First-principles data

Crystal & Symmetry & Functional & Result \\
\hline
Ga$_{2}$In$_{5}$Sn & P$\bar{1}$, triclinic & r2SCAN & bare Drude plasma energy 7.80 eV; minimum unscreened plasma energy over polarizations 7.22 eV; lowest plasmon excitation energy 11.92 eV; negative of the ratio of the real to the imaginary part of the permittivity at 633 nm 1.4; percentage of solar radiation absorbed by an opaque slab 14 %; visible light transmittance of a 10 nm film 12 % \\
C$_{5}$ScTa$_{5}$ & C2/m, monoclinic & r2SCAN & bare Drude plasma energy 3.57 eV; minimum unscreened plasma energy over polarizations 3.29 eV; lowest plasmon excitation energy 22.89 eV; percentage of solar radiation absorbed by an opaque slab 48 %; visible light transmittance of a 10 nm film 25 %; hyperbolic bandwidth 0.00 eV \\
In$_{4}$Mg$_{3}$Sr & P4/mmm, tetragonal & r2SCAN & bare Drude plasma energy 6.65 eV; minimum unscreened plasma energy over polarizations 6.13 eV; lowest plasmon excitation energy 11.13 eV; negative of the ratio of the real to the imaginary part of the permittivity at 633 nm 1.5; percentage of solar radiation absorbed by an opaque slab 19 %; visible light transmittance of a 10 nm film 26 % \\
LaRhSc & P4/nmm, tetragonal & r2SCAN & bare Drude plasma energy 4.00 eV; minimum unscreened plasma energy over polarizations 3.57 eV; lowest plasmon excitation energy 12.19 eV; percentage of solar radiation absorbed by an opaque slab 46 %; visible light transmittance of a 10 nm film 25 %; hyperbolic bandwidth 0.00 eV \\
As$_{3}$BiLa$_{2}$Pd$_{4}$ & P$\bar{4}$m2, tetragonal & r2SCAN & bare Drude plasma energy 3.34 eV; minimum unscreened plasma energy over polarizations 2.51 eV; lowest plasmon excitation energy 12.95 eV; percentage of solar radiation absorbed by an opaque slab 47 %; visible light transmittance of a 10 nm film 30 %; hyperbolic bandwidth 0.00 eV \\
Ga$_{3}$Ge$_{2}$RhY$_{3}$ & P$\bar{6}$2m, hexagonal & r2SCAN & bare Drude plasma energy 2.92 eV; minimum unscreened plasma energy over polarizations 2.75 eV; lowest plasmon excitation energy 14.94 eV; percentage of solar radiation absorbed by an opaque slab 49 %; visible light transmittance of a 10 nm film 20 %; hyperbolic bandwidth 0.00 eV \\
LaZn4Si3 & P4/mmm & r2SCAN & bare Drude plasma energy 4.32 eV; minimum unscreened plasma energy over polarizations 2.65 eV; lowest plasmon excitation energy 14.40 eV; negative of the ratio of the real to the imaginary part of the permittivity at 633 nm 0.14; percentage of solar radiation absorbed by an opaque slab 39 %; visible light transmittance of a 10 nm film 19 % \\
As$_{5}$La$_{6}$Te & C2/m, monoclinic & r²SCAN+rVV10 & bare Drude plasma energy 2.77 eV; lowest plasmon excitation energy 0.85 eV; width of the transparent region above the plasmon frequency 0.51 eV; percentage of solar radiation absorbed by an opaque slab 66 %; visible light transmittance of a 10 nm film 46 %; hyperbolic bandwidth 0.00 eV \\
Al$_{4}$Pt$_{3}$SiY$_{2}$ & P$\bar{4}$m2, tetragonal & r2SCAN & bare Drude plasma energy 4.74 eV; minimum unscreened plasma energy over polarizations 2.54 eV; lowest plasmon excitation energy 16.13 eV; negative of the ratio of the real to the imaginary part of the permittivity at 633 nm 0.22; percentage of solar radiation absorbed by an opaque slab 38 %; visible light transmittance of a 10 nm film 29 % \\
AlPd$_{24}$Y$_{8}$ & Pm$\bar{3}$m, cubic & r2SCAN & bare Drude plasma energy 3.15 eV; lowest plasmon excitation energy 9.42 eV; percentage of solar radiation absorbed by an opaque slab 48 %; visible light transmittance of a 10 nm film 16 %; mean interband ε″ (800–2500 nm) 14 \\
ordered Hf$_{0.125}$Zr$_{0.75}$Ti$_{0.125}$ & Amm2, orthorhombic & r2SCAN & bare Drude plasma energy 3.71 eV; lowest plasmon excitation energy 9.66 eV; negative of the ratio of the real to the imaginary part of the permittivity at 633 nm 0.15; percentage of solar radiation absorbed by an opaque slab 37 %; visible light transmittance of a 10 nm film 16 %; hyperbolic bandwidth 0.00 eV \\
Al$_{4}$Ga$_{3}$MgSr$_{2}$ & P$\bar{4}$m2, tetragonal & r2SCAN & bare Drude plasma energy 3.67 eV; minimum unscreened plasma energy over polarizations 1.50 eV; lowest plasmon excitation energy 12.77 eV; percentage of solar radiation absorbed by an opaque slab 41 %; visible light transmittance of a 10 nm film 15 %; hyperbolic bandwidth 0.12 eV \\